Na2Si2O5 (P21, monoclinic) by DFT-r2SCAN => unit-cell volume (Z = 2) 234.0 Å³
Bi2SO6 (Ccce, orthorhombic) by rMS-RPBEl => unit-cell volume 495.1 Å³, number of formula units Z 4